At the PBEsol+DMFT level, CoNi$_7$ [P$\bar{6}$m2, no. 187] shows an electronic specific heat coefficient C$_{el}$/T of 176.24 mJ/(mol K²). According to PBEsol+DMFT, WRuCoSi$_3$ [Pmm2, no. 25] has an electronic specific heat coefficient C$_{el}$/T of 6.402 mJ/(mol K²). At the PBEsol+DMFT level, Ta$_6$Mn$_4$CoPd [I4/mmm, no. 139] shows an electronic specific heat coefficient C$_{el}$/T of 53.14 mJ/(mol K²). At the PBEsol+DMFT level, D022 VNi$_3$ [I4/mmm, no. 139] shows an electronic specific heat coefficient C$_{el}$/T of 7.560 mJ/(mol K²). At the PBEsol+DMFT level, Ag$_2$Co$_5$Cu [Cmmm, no. 65] shows an electronic specific heat coefficient C$_{el}$/T of 254.40 mJ/(mol K²). According to PBEsol+DMFT, a (0001)-cut slab of Sc$_3$Rh$_2$ (≈11 Å thick, Sc → Lu substitution at the outermost Sc sites) has an electronic specific heat coefficient C$_{el}$/T of 8.550 mJ/(mol K²). At the PBEsol+DMFT level, Ti$_4$C$_3$O [Cmmm, no. 65] shows an electronic specific heat coefficient C$_{el}$/T of 5.968 mJ/(mol K²). According to PBEsol+DMFT, VWB$_2$ [Amm2, no. 38] (at 10 GPa) has an electronic specific heat coefficient C$_{el}$/T of 4.856 mJ/(mol K²). According to PBEsol+DMFT, Fe$_2$RuCo$_3$Ga$_6$ [C2/m, no. 12] (remark: doubtful: the result may owe much to the strain of another method's geometry) has an electronic specific heat coefficient C$_{el}$/T of 47.16 mJ/(mol K²). At the PBEsol+DMFT level, the (001) surface plane of Co$_2$Ge [P4/nmm, no. 129] (film thickness 5.8 Å) shows an electronic specific heat coefficient C$_{el}$/T of 29.673 mJ/(mol K²). At the PBEsol+DMFT level, a (100)-cut slab of WRh$_2$Co (film thickness ca. 8 Å, {0001} surface in the underlying hexagonal setting) shows an electronic specific heat coefficient C$_{el}$/T of 19.028 mJ/(mol K²). According to PBEsol+DMFT, Ti4InN2S [P-6m2] (-2.4% biaxial strain in the (11-20) plane) has an electronic specific heat coefficient C$_{el}$/T of 12.016 mJ/(mol K²). At the PBEsol+DMFT level, BaSrNiSbO6 [F-43m] (-2% biaxial strain in the (001) plane) shows an electronic specific heat coefficient C$_{el}$/T of 12.95 mJ/(mol K²). At the PBEsol+DMFT level, Zr5VC2N4 [P-6m2] shows an electronic specific heat coefficient C$_{el}$/T of 6.80 mJ/(mol K²). At the PBEsol+DMFT level, Sc2NiZn [Fm-3m] shows an electronic specific heat coefficient C$_{el}$/T of 6.392 mJ/(mol K²). At the PBEsol+DMFT level, Co$_3$Al$_2$ [R$\bar{3}$m, no. 166] (uniaxial [0001] strain of +0.8%) shows an electronic specific heat coefficient C$_{el}$/T of 47.955 mJ/(mol K²).